Computed values

r2SCAN+rVV10 predicts that LaMg(111) [Pm-3m]/TiSi2(001) [Fddd], lattice match 2 has a work of separation of 2.32 J m⁻², a minimum interfacial distance of 2.68 angstrom and a CPD of -1.20 eV.